We ran DFT (r2SCAN) on Cu2ScAlCl8 [No. 5] and found that its cell volume (24 atoms) is 621.5 Å³ and its volume per atom is 25.90 Å³.

We ran rVV10 on ZrBrCl [P21/m] and found that its cell volume is 146.1 Å³ and its number of formula units Z is 2.

We ran SevenNet-l3i5 (machine-learned potential) on ordered Hf0.25Zr0.5Ti0.25N [No. 8] and found that its cell volume (32 atoms) is 369.8 Å³ and its volume per atom is 11.56 Å³.

We ran DFT-LDA on B3Sb2As [No. 44] and found that its cell volume (12 atoms) is 192.4 Å³.

We ran DFT (r2SCAN) on MgZrO3 [R-3] and found that its cell volume (hexagonal axes, 30 atoms) is 348.0 Å³.

When Sc3SnP2 [No. 194] is calculated with DFT-LDA, the cell volume is 234.8 Å³ and the number of formula units Z is 2.

When Pb8Fe2O11 [P4/nnc] is calculated with DFT (r2SCAN), the cell volume is 843.4 Å³, the number of atoms in the cell is 42 and the volume per atom is 20.08 Å³.

We ran SevenNet-0 (machine-learned potential) on RuCo2PtSi4 [No. 166] (remark: doubtful: it relaxed to a cell whose proportions differ from the given one's by over 8%) and found that its cell volume (hexagonal axes) is 297.4 Å³, its number of atoms in the cell is 24 and its volume per atom is 12.39 Å³.

We ran r2SCAN+rVV10 on IrSCl3 [No. 4] and found that its cell volume (20 atoms) is 484.2 Å³.

We ran hybrid DFT (HSE06) on Pb3HgSe2Te2 [No. 166] and found that its cell volume (hexagonal axes) is 724.2 Å³ and its number of formula units Z is 3.

When BaPb2O3 [No. 71] is calculated with DFT (PBEsol), the cell volume (Z = 2) is 220.9 Å³.

We ran PET-OMat-S (machine-learned potential) on In2GaN2As [No. 156] and found that its cell volume (Z = 2) is 220.6 Å³.